Calculated properties

La2Y2O (space group P4/mmm) was studied in optB88-vdW, where its cell volume (Z = 1) equals 132.0 Å³.
GeMgPSb (space group R3m) was studied in PET-OMAD-S (machine-learned potential), where its cell volume (hexagonal axes) equals 315.3 Å³ and its number of atoms in the cell equals 12.
BNi2Pd (space group Cmcm) was studied in DFT-r2SCAN, where its cell volume equals 164.3 Å³ and its number of atoms in the cell equals 16.
LaO(OH) (lanthanum oxide hydroxide) (space group P21) was studied in DFT-r2SCAN, where its cell volume (Z = 2) equals 106.3 Å³ and its volume per atom equals 13.29 Å³.
Within DFT-r2SCAN, Co2GaAl (space group P4/mmm) is found to have a cell volume of 45.96 Å³ and a number of formula units Z of 1.
AsK2Li (space group R3m) was studied in DFT-HSE06, where its cell volume (hexagonal axes) equals 372.4 Å³ and its number of formula units Z equals 3.
Within vdW-DF-cx, AsSSe2 (space group P1) is found to have a cell volume (Z = 2) of 208.8 Å³.
BaSn3O4 (space group P-3) was studied in DFT-r2SCAN, where its cell volume (Z = 2) equals 454.7 Å³.
ilmenite-type LiAsO3 (space group R-3) was studied in DFT-r2SCAN, where its cell volume (hexagonal axes) equals 284.7 Å³ and its number of atoms in the cell equals 30.
Within DFT-PBEsol, Cd4PbTe5 (space group Imm2) is found to have a cell volume (Z = 2) of 727.2 Å³ and a volume per atom of 36.36 Å³.
Within BLYP, CeP2S7Tl2 (space group P21/c) (remark: it relaxed far from the starting structure) is found to have a cell volume (Z = 4) of 1550 Å³.
Within DFT-r2SCAN, AlCr3Pt12 (space group P4/mmm) is found to have a cell volume of 236.5 Å³, a number of atoms in the cell of 16 and a volume per atom of 14.78 Å³.